RhAl4 intermetallic [No. 87]
functional: BEEF-vdW
volume of the conventional unit cell: 149.7 Å³
number of atoms in the cell: 10

TaMoCN [No. 156]
functional: PBEsol
conventional cell volume: 125.7 Å³
number of formula units Z: 3
volume per atom: 10.47 Å³

Ga5C (gallium carbide) [No. 5]
functional: r2SCAN
unit-cell volume: 2532 Å³
number of atoms in the cell: 144
volume per atom: 17.58 Å³

RuNb4VN6 [P3m1]
functional: PBEsol
unit cell volume: 120.4 Å³
number of formula units Z: 1

Ti4Ni4GeSi3 [Pm]
functional: PBEsol
unit cell volume: 155.8 Å³
number of formula units Z: 1

Ba6Mg11F34 [P-1]
functional: r2SCAN
cell volume (51 atoms): 671.2 Å³
volume per atom: 13.16 Å³

InBN2 [P-6m2]
functional: rev-vdW-DF2
volume of the unit cell: 67.53 Å³
number of formula units Z: 1
volume per atom: 16.88 Å³

UOSe (uranium oxide selenide) [No. 129]
functional: r2SCAN
cell volume V: 108.2 Å³
number of atoms in the cell: 6
volume per atom: 18.03 Å³

Pt5InGa [P4/mmm]
functional: r2SCAN
unit cell volume: 114.7 Å³
number of formula units Z: 1

MoSeTe [No. 12]
functional: rev-vdW-DF2
cell volume (12 atoms): 274.4 Å³

In2Se (diindium selenide) [No. 164]
functional: HSEsol+SOC
cell volume V (3 atoms): 79.87 Å³

K3V5O14 (potassium pentavanadate) [No. 157]
functional: r2SCAN+U
volume of the unit cell: 327.8 Å³
number of atoms in the cell: 22

Hf2CuGa intermetallic [No. 38]
functional: PBEsol
cell volume V (Z = 2): 138.5 Å³

PbSrHfSnO6 [P4/mmm]
functional: PBEsol
cell volume (Z = 2): 272.8 Å³

CaYB4 (calcium yttrium boride) [No. 191]
functional: PET-OMat-S (machine-learned potential)
cell volume V: 73.22 Å³
number of formula units Z: 1

rock salt indium mononitride
functional: PBEsol
cell volume (Z = 4): 102.7 Å³

Hf2TiS4Se2 [No. 164]
functional: r2SCAN+D3(BJ)
cell volume: 199.2 Å³
number of atoms in the cell: 9
volume per atom: 22.13 Å³

LaPdPb2Si (lanthanum palladium lead silicide) [No. 107]
functional: r2SCAN+rVV10+SOC
unit cell volume: 242.2 Å³
number of atoms in the cell: 10
volume per atom: 24.22 Å³

HfTaSi (hafnium tantalum silicide) [No. 127]
functional: BEEF-vdW
unit cell volume: 207.7 Å³
number of atoms in the cell: 12

SrZrAs2O8 [No. 12]
functional: PBEsol
volume of the conventional unit cell: 361.5 Å³
number of formula units Z: 2

GaP3N6 [P-1]
functional: r2SCAN+rVV10
cell volume V (20 atoms): 234.0 Å³

BaAu2P4 [Fddd]
functional: PET-MAD-S 1.6 (machine-learned potential)
unit cell volume (56 atoms): 1310 Å³
volume per atom: 23.40 Å³

Th2SiI2 [No. 164]
functional: vdW-DF3-opt2
unit cell volume: 169.7 Å³
number of atoms in the cell: 5

Sc2InSe (scandium indium selenide) [No. 166]
functional: PBEsol
cell volume V (hexagonal axes, 12 atoms): 259.9 Å³

GaAl3N3As [No. 156]
functional: r2SCAN+rVV10
cell volume (Z = 1): 109.0 Å³

epsilon-dititanium nitride
functional: GFN1-xTB (tight binding)
unit cell volume (Z = 2): 73.93 Å³

Co2Pt2SiGe [No. 187]
functional: PET-OMat-S (machine-learned potential)
conventional cell volume: 80.70 Å³
number of formula units Z: 1
volume per atom: 13.45 Å³

cubic rubidium hexafluorogermanate
functional: PBE0
volume of the conventional unit cell: 652.3 Å³
number of formula units Z: 4

SbPbO2 [P63/mmc]
functional: PBE
unit cell volume: 156.1 Å³
number of atoms in the cell: 8

Ba4CaGa2Sb (barium calcium gallium antimonide) [No. 140]
functional: r2SCAN
conventional cell volume: 1246 Å³
number of atoms in the cell: 32
volume per atom: 38.94 Å³

AgNiP (silver nickel phosphide) [No. 129]
functional: OFR2
unit cell volume (6 atoms): 84.50 Å³

CsSnI3 (caesium tin iodide) [No. 140]
functional: SCAN+rVV10
conventional cell volume (20 atoms): 922.3 Å³
volume per atom: 46.11 Å³